{"compound": "L10 FeNi", "space_group": "No. 123", "expt.": "Fe0.5Ni0.5 (alloy, Fm-3m): saturation moment per atom = 1.56 μB (single crystal, 300 K, disordered, volume magnetization)", "method": "DFT-r2SCAN", "total magnetic moment per atom [μB/atom]": 1.76}